Task: estimate the r2SCAN meta-GGA result for the (100) surface plane of Ag₂SrTe₂ (I4/mmm) (8.4 Å film).
Answer: surface electron affinity 3.36 eV